## Sc₆Sn₂ON (Fm3̄m, cubic)
r2SCAN results
bare conduction-electron plasma energy E_p: 3.59 eV
lowest plasmon energy ħω_pl: 14.51 eV
plasmonic figure of merit −ε′/ε″ at 633 nm: 0.18
solar-weighted absorptance of an optically thick sample: 50 %
visible transmittance T_vis at a film thickness of 10 nm: 49 %
interband ε_2 averaged over 800–2500 nm: 24

## Sc₃TaRu₄ (I4/mmm, tetragonal)
r2SCAN results
bare conduction-electron plasma energy E_p: 5.80 eV
minimum unscreened plasma energy over polarizations: 5.59 eV
lowest plasmon energy ħω_pl: 12.10 eV
solar-weighted absorptance of an optically thick sample: 45 %
visible transmittance T_vis at a film thickness of 10 nm: 23 %
width of the hyperbolic frequency range: 0.00 eV

## LaRh5SnP2 (P4/mmm)
r2SCAN results
bare conduction-electron plasma energy E_p: 3.95 eV
minimum unscreened plasma energy over polarizations: 3.31 eV
lowest plasmon energy ħω_pl: 7.16 eV
solar-weighted absorptance of an optically thick sample: 45 %
visible transmittance T_vis at a film thickness of 10 nm: 24 %
width of the hyperbolic frequency range: 0.00 eV

## MgNi₅As₂ (Immm, orthorhombic)
r2SCAN results
bare conduction-electron plasma energy E_p: 3.00 eV
minimum unscreened plasma energy over polarizations: 2.65 eV
lowest plasmon energy ħω_pl: 18.35 eV
plasmonic figure of merit −ε′/ε″ at 633 nm: 0.37
solar-weighted absorptance of an optically thick sample: 40 %
visible transmittance T_vis at a film thickness of 10 nm: 27 %

## Nb4AlSb2 (I4/mcm)
r2SCAN results
bare conduction-electron plasma energy E_p: 2.24 eV
minimum unscreened plasma energy over polarizations: 1.32 eV
lowest plasmon energy ħω_pl: 19.18 eV
solar-weighted absorptance of an optically thick sample: 46 %
visible transmittance T_vis at a film thickness of 10 nm: 19 %
width of the hyperbolic frequency range: 0.00 eV

## Y₂PdCuAl₄ (Amm2, orthorhombic)
r2SCAN results
bare conduction-electron plasma energy E_p: 3.30 eV
minimum unscreened plasma energy over polarizations: 2.27 eV
lowest plasmon energy ħω_pl: 14.65 eV
plasmonic figure of merit −ε′/ε″ at 633 nm: 0.00
solar-weighted absorptance of an optically thick sample: 43 %
visible transmittance T_vis at a film thickness of 10 nm: 20 %

## Fe₃Co (Pmma, orthorhombic)
r2SCAN results
bare conduction-electron plasma energy E_p: 6.20 eV
minimum unscreened plasma energy over polarizations: 6.05 eV
lowest plasmon energy ħω_pl: 7.05 eV
plasmonic figure of merit −ε′/ε″ at 633 nm: 0.10
solar-weighted absorptance of an optically thick sample: 38 %
visible transmittance T_vis at a film thickness of 10 nm: 24 %

## Mg₂HfZr₃N₆ (C2/m, monoclinic)
r2SCAN results
bare conduction-electron plasma energy E_p: 4.95 eV
minimum unscreened plasma energy over polarizations: 4.73 eV
lowest plasmon energy ħω_pl: 1.91 eV
width Δ(ħω) of the transparency band above the plasmon: 0.49 eV
solar-weighted absorptance of an optically thick sample: 49 %
visible transmittance T_vis at a film thickness of 10 nm: 88 %

## Sc₂TaNbGe₂ (P4̄m2, tetragonal)
r2SCAN results
bare conduction-electron plasma energy E_p: 3.44 eV
minimum unscreened plasma energy over polarizations: 2.52 eV
lowest plasmon energy ħω_pl: 17.53 eV
solar-weighted absorptance of an optically thick sample: 48 %
visible transmittance T_vis at a film thickness of 10 nm: 23 %
width of the hyperbolic frequency range: 0.00 eV

## CaCrFeC₂ (I4̄m2, tetragonal)
r2SCAN results
bare conduction-electron plasma energy E_p: 3.03 eV
minimum unscreened plasma energy over polarizations: 1.51 eV
lowest plasmon energy ħω_pl: 11.98 eV
solar-weighted absorptance of an optically thick sample: 56 %
visible transmittance T_vis at a film thickness of 10 nm: 42 %
width of the hyperbolic frequency range: 0.00 eV

## Fe₂Rh₄ZnAl (P4/mmm, tetragonal)
r2SCAN results
bare conduction-electron plasma energy E_p: 4.19 eV
lowest plasmon energy ħω_pl: 16.89 eV
solar-weighted absorptance of an optically thick sample: 43 %
visible transmittance T_vis at a film thickness of 10 nm: 14 %
width of the hyperbolic frequency range: 0.00 eV
interband ε_2 averaged over 800–2500 nm: 18

## BaMg₁₀Al₂ (Fmmm, orthorhombic)
r2SCAN results
bare conduction-electron plasma energy E_p: 4.39 eV
minimum unscreened plasma energy over polarizations: 3.57 eV
lowest plasmon energy ħω_pl: 10.89 eV
plasmonic figure of merit −ε′/ε″ at 633 nm: 1.2
solar-weighted absorptance of an optically thick sample: 21 %
visible transmittance T_vis at a film thickness of 10 nm: 20 %

## Sc₃Rh₅Pd₂P₂ (I4/mmm, tetragonal)
r2SCAN results
bare conduction-electron plasma energy E_p: 3.68 eV
minimum unscreened plasma energy over polarizations: 3.07 eV
lowest plasmon energy ħω_pl: 8.21 eV
solar-weighted absorptance of an optically thick sample: 43 %
visible transmittance T_vis at a film thickness of 10 nm: 20 %
width of the hyperbolic frequency range: 0.00 eV

## NdSb2 (Cmce)
r²SCAN+rVV10 results
bare conduction-electron plasma energy E_p: 3.84 eV
minimum unscreened plasma energy over polarizations: 0.99 eV
lowest plasmon energy ħω_pl: 15.25 eV
solar-weighted absorptance of an optically thick sample: 46 %
visible transmittance T_vis at a film thickness of 10 nm: 36 %
width of the hyperbolic frequency range: 0.56 eV

## Mg3Ni2Sn (Fd-3m)
r2SCAN results
bare conduction-electron plasma energy E_p: 4.12 eV
lowest plasmon energy ħω_pl: 14.52 eV
plasmonic figure of merit −ε′/ε″ at 633 nm: 0.52
solar-weighted absorptance of an optically thick sample: 35 %
visible transmittance T_vis at a film thickness of 10 nm: 22 %
interband ε_2 averaged over 800–2500 nm: 38

## Au₂PdAl (Fmmm, orthorhombic)
r2SCAN results
bare conduction-electron plasma energy E_p: 5.62 eV
minimum unscreened plasma energy over polarizations: 4.99 eV
plasmonic figure of merit −ε′/ε″ at 633 nm: 0.60
solar-weighted absorptance of an optically thick sample: 34 %
visible transmittance T_vis at a film thickness of 10 nm: 29 %
width of the hyperbolic frequency range: 0.00 eV

## TmZn₁₂ (I4/mmm, tetragonal)
r2SCAN results
bare conduction-electron plasma energy E_p: 5.96 eV
minimum unscreened plasma energy over polarizations: 5.20 eV
lowest plasmon energy ħω_pl: 12.40 eV
solar-weighted absorptance of an optically thick sample: 31 %
visible transmittance T_vis at a film thickness of 10 nm: 10 %
width of the hyperbolic frequency range: 0.00 eV

## YPt₈P₂ (C2/m, monoclinic)
r2SCAN results
bare conduction-electron plasma energy E_p: 3.72 eV
minimum unscreened plasma energy over polarizations: 3.20 eV
lowest plasmon energy ħω_pl: 19.69 eV
plasmonic figure of merit −ε′/ε″ at 633 nm: 0.13
solar-weighted absorptance of an optically thick sample: 40 %
visible transmittance T_vis at a film thickness of 10 nm: 22 %

## CaLa₂Ni₄In₂ (C2/m, monoclinic)
r2SCAN results
bare conduction-electron plasma energy E_p: 3.06 eV
minimum unscreened plasma energy over polarizations: 2.35 eV
lowest plasmon energy ħω_pl: 11.94 eV
plasmonic figure of merit −ε′/ε″ at 633 nm: 0.05
solar-weighted absorptance of an optically thick sample: 42 %
visible transmittance T_vis at a film thickness of 10 nm: 26 %

## ordered W₀.₅Mo₀.₅B (Amm2, orthorhombic)
r2SCAN results
bare conduction-electron plasma energy E_p: 7.06 eV
minimum unscreened plasma energy over polarizations: 6.32 eV
lowest plasmon energy ħω_pl: 8.91 eV
plasmonic figure of merit −ε′/ε″ at 633 nm: 0.50
solar-weighted absorptance of an optically thick sample: 34 %
visible transmittance T_vis at a film thickness of 10 nm: 22 %

## ScIr₄Zn₈ (I4/mmm, tetragonal)
r2SCAN results
bare conduction-electron plasma energy E_p: 5.29 eV
minimum unscreened plasma energy over polarizations: 4.60 eV
lowest plasmon energy ħω_pl: 13.76 eV
plasmonic figure of merit −ε′/ε″ at 633 nm: 0.41
solar-weighted absorptance of an optically thick sample: 39 %
visible transmittance T_vis at a film thickness of 10 nm: 45 %

## SrIrPdGe₂ (I4̄m2, tetragonal)
r2SCAN results
bare conduction-electron plasma energy E_p: 4.30 eV
minimum unscreened plasma energy over polarizations: 3.91 eV
lowest plasmon energy ħω_pl: 14.47 eV
plasmonic figure of merit −ε′/ε″ at 633 nm: 0.23
solar-weighted absorptance of an optically thick sample: 45 %
visible transmittance T_vis at a film thickness of 10 nm: 40 %

## Y₃Zn₂ (P4/mmm, tetragonal)
r2SCAN results
bare conduction-electron plasma energy E_p: 2.68 eV
minimum unscreened plasma energy over polarizations: 1.68 eV
lowest plasmon energy ħω_pl: 12.56 eV
solar-weighted absorptance of an optically thick sample: 46 %
visible transmittance T_vis at a film thickness of 10 nm: 29 %
width of the hyperbolic frequency range: 0.00 eV

## LaMg₂Au₄Al (R3̄m, rhombohedral)
r2SCAN results
bare conduction-electron plasma energy E_p: 5.05 eV
minimum unscreened plasma energy over polarizations: 4.13 eV
lowest plasmon energy ħω_pl: 11.61 eV
plasmonic figure of merit −ε′/ε″ at 633 nm: 0.56
solar-weighted absorptance of an optically thick sample: 31 %
visible transmittance T_vis at a film thickness of 10 nm: 23 %

## MgRu2P2 (I4/mmm)
r2SCAN results
bare conduction-electron plasma energy E_p: 4.16 eV
minimum unscreened plasma energy over polarizations: 4.08 eV
lowest plasmon energy ħω_pl: 22.84 eV
solar-weighted absorptance of an optically thick sample: 53 %
visible transmittance T_vis at a film thickness of 10 nm: 33 %
width of the hyperbolic frequency range: 0.00 eV

## Ta₄AlSiC₂ (P6̄m2, hexagonal)
r2SCAN results
bare conduction-electron plasma energy E_p: 4.25 eV
minimum unscreened plasma energy over polarizations: 1.59 eV
lowest plasmon energy ħω_pl: 21.61 eV
plasmonic figure of merit −ε′/ε″ at 633 nm: 0.14
solar-weighted absorptance of an optically thick sample: 44 %
visible transmittance T_vis at a film thickness of 10 nm: 27 %

## Ba₃Au₃Ga₂ (Cmcm, orthorhombic)
r2SCAN results
bare conduction-electron plasma energy E_p: 2.27 eV
minimum unscreened plasma energy over polarizations: 1.72 eV
lowest plasmon energy ħω_pl: 8.25 eV
plasmonic figure of merit −ε′/ε″ at 633 nm: 0.25
solar-weighted absorptance of an optically thick sample: 45 %
visible transmittance T_vis at a film thickness of 10 nm: 37 %

## YSe3 (Cmcm)
r²SCAN+rVV10 results
bare conduction-electron plasma energy E_p: 6.69 eV
minimum unscreened plasma energy over polarizations: 0.47 eV
lowest plasmon energy ħω_pl: 8.00 eV
plasmonic figure of merit −ε′/ε″ at 633 nm: 3.5
solar-weighted absorptance of an optically thick sample: 37 %

## Ta₂WMo₈ (C2/m, monoclinic)
r2SCAN results
bare conduction-electron plasma energy E_p: 6.73 eV
minimum unscreened plasma energy over polarizations: 6.46 eV
lowest plasmon energy ħω_pl: 10.93 eV
plasmonic figure of merit −ε′/ε″ at 633 nm: 0.03
solar-weighted absorptance of an optically thick sample: 34 %
visible transmittance T_vis at a film thickness of 10 nm: 15 %

## Sc₆Sn₂O (P3̄m1, trigonal)
r2SCAN results
bare conduction-electron plasma energy E_p: 2.35 eV
minimum unscreened plasma energy over polarizations: 1.97 eV
lowest plasmon energy ħω_pl: 14.29 eV
solar-weighted absorptance of an optically thick sample: 54 %
visible transmittance T_vis at a film thickness of 10 nm: 32 %
width of the hyperbolic frequency range: 0.00 eV

## Sb₃Te (Cmcm, orthorhombic)
r²SCAN+rVV10 results
bare conduction-electron plasma energy E_p: 6.98 eV
minimum unscreened plasma energy over polarizations: 5.94 eV
plasmonic figure of merit −ε′/ε″ at 633 nm: 1.5
solar-weighted absorptance of an optically thick sample: 16 %
visible transmittance T_vis at a film thickness of 10 nm: 16 %
interband ε_2 averaged over 800–2500 nm: 65

## Sr₂Mo₂N₅ (Pmm2, orthorhombic)
r2SCAN results
bare conduction-electron plasma energy E_p: 2.16 eV
minimum unscreened plasma energy over polarizations: 1.75 eV
lowest plasmon energy ħω_pl: 0.96 eV
width Δ(ħω) of the transparency band above the plasmon: 0.00 eV
solar-weighted absorptance of an optically thick sample: 72 %
visible transmittance T_vis at a film thickness of 10 nm: 58 %